compound; space group; case; functional; result
tetragonal TiNbMo₆; P4/mmm; -; r²SCAN; density of states within about 0.2 eV of the Fermi level 0.581 states/eV per atom
RhCu2Ga; P4/mmm; +2% uniaxial strain along [110]; OFR2; "density of states within about 0.2 eV of the Fermi level 0.239 states/eV per atom; mean Fermi velocity 6.412 10⁵ m/s; energy relative to the unstrained cell 3.913 meV/atom; uniaxial stress, positive in tension 4.512 GPa"
A15 V₃Pd; Pm3̄n; uniaxial [111] strain of +0.5%; mBEEF; density of states within about 0.2 eV of the Fermi level 1.492 states/eV per atom
tetragonal MgScAuPt; P4mm; -; TM; "density of states within about 0.2 eV of the Fermi level 0.443 states/eV per atom; mean Fermi velocity 6.864 10⁵ m/s; Drude plasma energy (mean over directions) 6.414 eV; Drude plasma energy (in the basal plane) 6.234 eV; Drude plasma energy (along c) 6.759 eV; resistivity times mean free path, ρλ (mean over directions) 9.596 10⁻¹⁶ Ω m²"